According to DFT-r2SCAN, wurtzite CdSe in P63mc has an a of 4.342 Å and a unit-cell edge length c of 7.076 Å. In the lab, CdSe (P63mc) shows a = 4.3, c = 7.01 Å (wurtzite, 300 K). According to DFT-r2SCAN, V3WFe2 in P4/mmm, no. 123 has a ΔHf of -0.04 eV atom⁻¹. At the TM level, Ba2SrSc in Pmmm shows a volume per atom of 45.2 Å3/atom. According to r2SCAN with HSE06 band edges, an interstitial hydrogen atom (H_i) in wurtzite beryllium telluride has a zero-phonon line for electron capture in charge state +1 of 1.90 eV, a relaxation energy for electron capture in charge state +1 of 0.62 eV, an avg. phonon energy (e⁻ capture at q = +1) of 154 meV, a classical CC-diagram barrier to nonradiative electron trapping by a defect of charge +1 of 0.66 eV, a free-to-bound emission peak (radiative electron capture, initial q = +1) of 1.28 eV and an emission FWHM at room temperature for electron capture in charge state +1 of 0.73 eV. At the r2SCAN+rVV10 level, NaPuSnBr6 in P-31c shows an effective mass of electrons in the (001) plane of 18 m₀ and an electron effective mass me* along the c direction of 24 m₀. At the DFT-HSE06 level, Sr2CoAuP2 in P-6m2, no. 187 (remark: doubtful: the run may have ended in a false, metastable or unconverged electronic or spin state; without LO-TO splitting) shows a highest-frequency Γ mode without LO–TO splitting of 259 cm⁻¹. At the DFT-PBEsol level, the (11-20) surface of AuAgCuIn in P3m1 (8.9 Å film) shows a surface formation energy of 0.73 J m-2. According to MS0, Nb5Ir4Pd in P4/mmm, no. 123 (+2% axial strain along [001] at fixed cross-section) has a calculated electronic band gap of 0.00 eV. According to r2SCAN+rVV10, KScSn2Br8 in P2/m, no. 10 has an absolute value of eQV_zz/h at the scandium nucleus of 1.83 MHz, a highest Sc NQR frequency of 0.391 MHz, a zz component of the Sn electric-field-gradient tensor in its principal axis system of -3.63 ×10²¹ V/m² and an EFG asymmetry parameter η at the Sn site of 0.31. At the DFT-r2SCAN level, a random solid solution of Ga1.792In0.208O3 in R-3c, no. 167 shows an alloy formation energy relative to the end members of 19.7 meV atom⁻¹, a solid-solution interaction parameter W of 0.529 eV per shared site, a density of 6.57 g/cm³ and an excess volume over the linear Vegard interpolation between end members of 0.2 %. According to the study of a defect (r2SCAN, against HSE06's band edges), an interstitial nickel atom (Ni_i) in zinc silicate phase IV has a mid-gap defect formation energy in the most favourable chemical-potential limit of 1.27 eV and a Ni_i formation energy (EF at midgap, elemental Ni reference) of 1.27 eV. At the HSE06 + SOC level, conduction-band electrons in Y3BiO6 in Cmc21, no. 36 shows a largest ratio of power factor to scattering time at room temperature of 4.1 ×10¹⁰ W/(m K² s), a largest ratio of power factor to scattering time at 600 K of 11 ×10¹⁰ W/(m K² s) and a largest ratio of power factor to scattering time at 900 K of 17 ×10¹⁰ W/(m K² s).